r2SCAN meta-GGA predicts that BaGe6 (Cmcm) has a B0 of 56 GPa.
r2SCAN meta-GGA predicts that Y2CuGa2Ge (P-6m2) has a wavelength of the reflectance dip of 390 nm and a reflectivity at the dip of 37 %.
r2SCAN meta-GGA gives WFeCo (Imma) a crystal density of 13.3 g/cc.
r2SCAN with HSE06 band edges predicts that In on SiGe(001) has an n-type barrier height of 0.79 eV and a p-type barrier height of 0.25 eV.
r2SCAN meta-GGA predicts that CaAu4Sn (F-43m) has a B0 of 101 GPa.
r2SCAN meta-GGA gives Rb3Ag2CaF9 (P-3m1) an effective mass of holes in the a–b plane of 1.9 m_e and a mh* along c of 13 m_e.
r2SCAN meta-GGA gives ScCo2P2 (I4/mmm) a free-carrier plasma frequency of 3.13 eV, an RMS Fermi velocity of 3.85 ×10⁵ m/s, a bulk resistivity × electron mean free path of 20.8 ×10⁻¹⁶ Ω m², a minimum plasma frequency of 3.00 eV, a largest principal value of ωp of 3.39 eV and a figure of merit ρλ along the optimal transport axis of 19.7 ×10⁻¹⁶ Ω m².
r2SCAN+rVV10 shifted to the HSE06 gap gives Rb2AuO2 (I4/mmm) a calculated onset–gap separation (E_onset − E_gap) of 0.06 eV and a η_max of an ideal 0.5 μm thick solar cell (direct transitions only) of 18.1 %.
r2SCAN shifted to the HSE06 gap gives CsNaBiF6 (P-31c) an optical absorption coefficient for vertical transitions at a wavelength of 589 nm of 0.00 per μm.
r2SCAN+U gives Ba2Ni(BO3)2 (R-3m) a calculated band gap Eg of 3.86 eV.
HSE06 hybrid DFT gives Be(BH4)2 (C2/c) a calculated band gap Eg of 7.74 eV.
r2SCAN+rVV10 gives MnGeOSe (P4/nmm) an effective mass of conduction electrons within the a–b plane of 0.80 m_e and an electron effective mass me* along the c direction of 1.7 m_e.
r2SCAN meta-GGA gives Ba4GdSbO8 (Cmmm) an electric field gradient Vzz at Gd of -12.1 ×10²¹ V/m², an EFG asymmetry parameter η at the Gd site of 0.33, an abs(CQ) for Gd of 372 MHz, a position of the highest-frequency peak in the gadolinium NQR spectrum of 189 MHz, an electric field gradient Vzz at Sb of 1.40 ×10²¹ V/m² and an EFG asymmetry parameter η at the Sb site of 0.67.
r2SCAN meta-GGA gives a (130)-oriented surface of Y2MnS4 (Cmc2_1) (S termination above Y and S) an average surface stress (fxx + fyy)/2 (positive in tension) of 1.2 N/m.
r2SCAN meta-GGA gives CmZn3As3 (R-3) a cell volume per atom of 21.7 Å3/atom.
r2SCAN+U+rVV10 predicts that MoOCl3 (P2_1/c) has an average Bader volume of Mo of 11.7 Å^3, an average Bader volume of O of 17.9 Å^3 and an average Bader volume of Cl of 28.2 Å^3.